Calculated properties

Cs$_{2}$BO$_{3}$ (space group P6$_{3}$/mmc, No. 194) / r2SCAN shifted to the HSE06 gap / computed energy difference ΔE (absorption onset minus band gap): 0.09 eV / absorption threshold for vertical transitions at α = 10 μm⁻¹: 2.09 eV / limiting efficiency of a 0.5-micrometre-thick solar cell based on the direct absorption spectrum: 14.1 %